According to Boltzmann equation in the hybrid HSE06, hexagonal Li1 S2 V1 (P6₃/mmc) (temperature: 300) (remark: without scattering by spins) has a direction-averaged lattice thermal conductivity κ_lat at 300 K from the HSE06 phonon BTE of 9.01 W m⁻¹ K⁻¹, a κL along the lowest-κ direction at 300 K (HSE06, BTE) of 2.56 W m⁻¹ K⁻¹ and a ratio of maximum to minimum directional lattice thermal conductivity at 300 K from the Boltzmann transport equation with HSE06 of 4.78.